Simulation summary

P-4m2 AlGaAs2(001) [zincblende (100)] on I-42d ZnGeAs2(100), fit 3 was studied in HSE06 hybrid DFT (remark: not checked against measurements), where its valence offset (film less substrate) equals -0.32 eV and its conduction offset (film less substrate) equals 0.40 eV.
Within r2SCAN+rVV10 with HSE06 band edges, Ibam Ba2ZnSb2(110) on P63/mmc MnTe(0001) is found to have a valence offset (film less substrate) of 0.801 eV and a conduction offset (film less substrate) of 0.351 eV.
Within r2SCAN+rVV10 with HSE06 band edges, I4/mmm Th2N2Te(102) on Pm-3m SrTiO3(100) is found to have a valence offset (film less substrate) of 2.50 eV and a conduction offset (film less substrate) of 1.22 eV.
YCuS2(100) (Pnma) on GaAs(100) (F-43m) was studied in r2SCAN+rVV10 with HSE06 band edges, where its valence offset (film less substrate) equals -1.50 eV and its conduction offset (film less substrate) equals -0.159 eV.
Within r2SCAN+rVV10 with HSE06 band edges, I-42d SiO2(101) on Fd-3m C(111) is found to have a valence offset (film less substrate) of -3.18 eV and a conduction offset (film less substrate) of -0.653 eV.
YN(100) (Fm-3m) on GaAs(100) (F-43m) was studied in r2SCAN+rVV10 with HSE06 band edges, where its valence offset (film less substrate) equals -1.37 eV and its conduction offset (film less substrate) equals -1.61 eV.
Al4C3(0001) (R-3m) on SrAgP(0001) (P6_3/mmc) was studied in r2SCAN+rVV10 with HSE06 band edges, where its valence offset (film less substrate) equals -2.21 eV and its conduction offset (film less substrate) equals -1.01 eV.
Within r2SCAN+rVV10 with dielectric-dependent hybrid r2SCAN band edges, P-4m2 AlInP2(001) [zincblende (100)] on F-43m CuBr(100), fit 2 (remark: this method missed its lab check) is found to have a valence offset (film less substrate) of 0.02 eV and a conduction offset (film less substrate) of -0.29 eV.
NaMgF3(010) (Pnma) on MoS2(0001) (P6_3/mmc) was studied in r2SCAN+rVV10 with HSE06 band edges, where its valence offset (film less substrate) equals -4.01 eV and its conduction offset (film less substrate) equals 4.15 eV.
Within r2SCAN+rVV10 with HSE06 band edges, CdBr2(0001) (P6_3mc) [4H polytype] on Al2O3(0001) (R-3c) is found to have a valence offset (film less substrate) of -0.792 eV and a conduction offset (film less substrate) of -5.10 eV.
GaSb(100) (F-43m) on Ag3AsS3(11-20) (R3c) was studied in r2SCAN+rVV10 with HSE06 band edges, where its valence offset (film less substrate) equals 0.895 eV and its conduction offset (film less substrate) equals -0.267 eV.
Within HSE06 hybrid DFT, Si3Ge(110) (P-4m2) [diamond structure (100)] on ZnSnP2(100) (I-42d) (remark: not checked against measurements) is found to have a valence offset (film less substrate) of -0.06 eV and a conduction offset (film less substrate) of -0.94 eV.
La2Hf2O7(110) (Fd-3m) on Ga2Se3(010) (Cc) was studied in r2SCAN+rVV10 with HSE06 band edges, where its valence offset (film less substrate) equals -2.11 eV and its conduction offset (film less substrate) equals 1.74 eV.
MgAl2O4(110) (Fd-3m) on Sb2Se3(100) (Pnma) was studied in r2SCAN+rVV10 with HSE06 band edges, where its valence offset (film less substrate) equals -2.33 eV and its conduction offset (film less substrate) equals 3.60 eV.
InGaP2(100) (P-4m2) [zincblende (110)] on InP(110) (F-43m) was studied in r2SCAN+rVV10 (remark: not checked against measurements), where its valence offset (film less substrate) equals 0.00 eV and its conduction offset (film less substrate) equals 0.33 eV.
Within r2SCAN+rVV10 with HSE06 band edges, La2SiO5(010) (P2_1/c) on GeS(100) (Pnma) is found to have a valence offset (film less substrate) of -2.42 eV and a conduction offset (film less substrate) of 2.13 eV.